Calculated properties

Within r2SCAN+U+rVV10, FeIn2GaO6 [Pmma] is found to have a total magnetic moment of 0.00 μB/formula unit. Cu9Au5 [R-3m, rhombohedral] was studied in DFT-r2SCAN, where its net magnetic moment equals 0.00 μB per formula unit. Within r2SCAN+rVV10, C12H28N6NiS2 [P-1] is found to have a magnetic moment of 2.00 μB per formula unit. Within DFT-r2SCAN, MgVRh2 [P4/mmm, tetragonal] is found to have a magnetic moment per formula unit of 0.00 μB. Pt2Se3S [P-3m1, trigonal] was studied in r2SCAN+rVV10, where its total spin moment per formula unit equals 0.00 μB. Within DFT-r2SCAN, USbSe [P4/nmm, tetragonal] (remark: the magnetic order is undecided) is found to have a total magnetization per formula unit of 2.81 μ_B. KCrHfS4 [Pm] was studied in DFT-r2SCAN, where its net magnetic moment equals 0.00 μB/formula unit. Mn3Ga [Fm-3m, cubic] was studied in DFT (LDA) (remark: not the ground state), where its magnetic moment equals 6.45 μB per formula unit.